First-principles data

Within r2SCAN meta-GGA, EuTaN2 in R-3m is found to have a calculated density of 11.74 g/cc, a formation energy with respect to competing phases of 26 meV per atom, a cohesive energy (E_coh) of 6.31 eV/atom and a Fermi-level density of states of 0.47 per eV per atom.

Within r2SCAN meta-GGA, TaNbCN in R3m (no spin) is found to have a calculated density of 11.20 g/cc, a cohesive energy (E_coh) of 7.52 eV/atom and a Fermi-level density of states of 0.41 per eV per atom.

the lithium aluminum germanide LiAlGe in F-43m was studied in r2SCAN meta-GGA, where its calculated density equals 3.33 g/cc, its formation energy with respect to competing phases equals -157 meV per atom and its cohesive energy (E_coh) equals 3.37 eV/atom.

the sodium lithium palladium hydride Na2LiPdH6 in Fm-3m was studied in r2SCAN meta-GGA, where its calculated density equals 2.82 g/cc, its cohesive energy (E_coh) equals 2.43 eV/atom and its Fermi-level density of states equals 0.231 per eV per atom.

the vanadium cobalt boride V3CoB2 in Amm2 was studied in GGA-PBE, where its calculated density equals 6.41 g/cc, its formation energy with respect to competing phases equals 45 meV per atom, its cohesive energy (E_coh) equals 6.20 eV/atom and its Fermi-level density of states equals 0.56 per eV per atom.

Within r²SCAN+U, MnGe2F6 in C2/c is found to have a calculated density of 2.80 g/cc and a formation energy with respect to competing phases of 53 meV per atom.

intermetallic Eu2Ni3Ir in P63/mmc was studied in r2SCAN meta-GGA, where its calculated density equals 11.30 g/cc, its formation energy with respect to competing phases equals 6 meV per atom, its cohesive energy (E_coh) equals 4.50 eV/atom and its Fermi-level density of states equals 1.10 per eV per atom.

Within r²SCAN+U, the barium bismuth cobalt oxide Ba2BiCoO6 in I4/mmm is found to have a calculated density of 7.50 g/cc and a formation energy with respect to competing phases of 14 meV per atom.

GaPBr4Cl4 in I-4 was studied in r²SCAN+rVV10, where its calculated density equals 2.98 g/cc and its cohesive energy (E_coh) equals 2.63 eV/atom.

Within r2SCAN meta-GGA, the potassium osmium tin hydride K2OsSnH6 in P3m1 is found to have a calculated density of 2.67 g/cc and a cohesive energy (E_coh) of 2.85 eV/atom.

Tl2Cu2SiS4 in Ibam was studied in r²SCAN+rVV10, where its calculated density equals 6.18 g/cc, its formation energy with respect to competing phases equals 1 meV per atom and its cohesive energy (E_coh) equals 3.89 eV/atom.

Within r2SCAN meta-GGA, half-Heusler LiCdP in F-43m is found to have a calculated density of 4.42 g/cc, a formation energy with respect to competing phases of -83 meV per atom and a cohesive energy (E_coh) of 2.58 eV/atom.